First-principles data

formula & space group & theory & remark & result \\
\hline
Br & Fmmm, orthorhombic & HSE06+D3 & - & volume of the conventional unit cell (8 atoms) 319.3 Å³ \\
Ti$_{2}$Si & P$\bar{6}$2m, hexagonal & r²SCAN & - & unit cell volume 140.9 Å³; number of atoms in the cell 9 \\
V$_{9}$O$_{22}$ & P2$_{1}$, monoclinic & r2SCAN+U & - & cell volume V 751.4 Å³; number of formula units Z 2; volume per atom 12.12 Å³ \\
AcNpO4 & R-3m & r2SCAN+U & - & unit cell volume (hexagonal axes) 264.2 Å³; number of formula units Z 3; volume per atom 14.68 Å³ \\
V2O3F & Amm2 & r2SCAN+U & - & unit-cell volume (12 atoms) 124.4 Å³; volume per atom 10.37 Å³ \\
rutile MgF2 & P42/mnm & LDA & - & unit cell volume 62.56 Å³; number of atoms in the cell 6 \\
TaPd$_{3}$ & P6$_{3}$/mmc, hexagonal & r2SCAN+rVV10 & - & unit-cell volume 120.4 Å³; number of atoms in the cell 8 \\
CaB$_{2}$HfO$_{6}$ & R$\bar{3}$c, rhombohedral & SevenNet-0 (machine-learned potential) & - & volume of the conventional unit cell (hexagonal axes) 695.3 Å³; number of formula units Z 6 \\
filled skutterudite EuRu$_{4}$P$_{12}$ & - & r²SCAN & - & volume of the unit cell (Z = 2) 525.3 Å³; volume per atom 15.45 Å³ \\
Ag$_{3}$AsS$_{4}$ & Pmn2$_{1}$, orthorhombic & HSE06 & - & unit cell volume 368.8 Å³; number of atoms in the cell 16; volume per atom 23.05 Å³ \\
Mo$_{3}$S$_{2}$SeTe$_{3}$ & Cm, monoclinic & r2SCAN+rVV10 & - & volume of the unit cell 400.7 Å³; number of atoms in the cell 18 \\
H$_{6}$SeSBr$_{2}$ & R3m, rhombohedral & PET-MAD-S 1.6+D3(BJ) (machine-learned potential) & doubtful: it relaxed to a cell whose proportions differ from the given one's by over 8% & unit cell volume (hexagonal axes) 473.1 Å³; number of atoms in the cell 30 \\
Na$_{3}$Al$_{14}$Ge$_{2}$ & I4/mmm, tetragonal & r2SCAN+rVV10 & - & unit cell volume (Z = 2) 702.6 Å³; volume per atom 18.49 Å³ \\
WTi$_{3}$O$_{8}$ & C2/m, monoclinic & r²SCAN & - & volume of the conventional unit cell 258.0 Å³; number of formula units Z 2; volume per atom 10.75 Å³ \\
K$_{3}$AlF$_{6}$ & R$\bar{3}$, rhombohedral & r²SCAN & - & volume of the unit cell (hexagonal axes) 462.2 Å³; number of formula units Z 3 \\
AsScSeTe$_{2}$ & R$\bar{3}$m, rhombohedral & r2SCAN+rVV10 & - & unit cell volume (hexagonal axes) 819.2 Å³; number of atoms in the cell 30 \\
HgGa$_{4}$P$_{4}$Se & R3m, rhombohedral & r2SCAN+D3(BJ) & - & unit cell volume (hexagonal axes, 30 atoms) 641.1 Å³ \\
Cd$_{2}$InAl$_{3}$O$_{8}$ & Cm, monoclinic & MACE-MPA-0 (machine-learned potential) & - & cell volume V 329.4 Å³; number of atoms in the cell 28; volume per atom 11.76 Å³ \\
NiPt & Amm2, orthorhombic & r²SCAN & - & cell volume 159.2 Å³; number of formula units Z 6 \\
Zr$_{4}$S$_{7}$Se & R3m, rhombohedral & SevenNet-l3i5 (machine-learned potential) & - & unit cell volume (hexagonal axes) 877.4 Å³; number of formula units Z 3; volume per atom 24.37 Å³ \\
Y2HfH7 & P-3m1 & r²SCAN & - & unit cell volume (Z = 1) 94.30 Å³; volume per atom 9.430 Å³ \\
RbGaP & C2/m & r2SCAN+SOC & - & cell volume V (12 atoms) 306.8 Å³; volume per atom 25.57 Å³ \\
Rh$_{8}$SbTe$_{2}$ & Immm, orthorhombic & r²SCAN & - & unit-cell volume (Z = 2) 354.4 Å³; volume per atom 16.11 Å³ \\
Cu1 La2 N4 Si1 & P1̄, #2 & r²SCAN & - & conventional cell volume 960.6 Å³; number of atoms in the cell 64 \\
Ga$_{4}$PAs$_{2}$Sb & I$\bar{4}$2m, tetragonal & PET-OMAD-S (machine-learned potential) & - & cell volume V (16 atoms) 372.3 Å³ \\
ordered Hf$_{0.5}$Ti$_{0.5}$O$_{2}$ & I$\bar{4}$m2, tetragonal & PET-OMat-S (machine-learned potential) & - & unit-cell volume (12 atoms) 155.2 Å³ \\
rocksalt RbF & Fm$\bar{3}$m, cubic & PBEsol, at 300 K with vibrations, on the crystal relaxed again in that & - & unit-cell volume 182.8 Å³; number of atoms in the cell 8 \\
Cs$_{2}$BiCu$_{3}$S$_{4}$ & P2$_{1}$/m, monoclinic & r2SCANh & - & volume of the conventional unit cell (20 atoms) 532.4 Å³; volume per atom 26.62 Å³ \\
Sc2Zn3 & I4/mmm & r²SCAN & - & volume of the conventional unit cell 175.7 Å³; number of formula units Z 2; volume per atom 17.57 Å³ \\
LaCoO3 & R-3c & r2SCAN+U & - & conventional cell volume (hexagonal axes, Z = 6) 347.1 Å³ \\
PbGa$_{2}$Se$_{2}$Te$_{2}$ & Cccm, orthorhombic & HSE06 & - & volume of the unit cell 832.6 Å³; number of atoms in the cell 28; volume per atom 29.74 Å³ \\
EuOs$_{4}$Sb$_{12}$ & Im$\bar{3}$, cubic & LDA & - & unit cell volume (34 atoms) 791.5 Å³ \\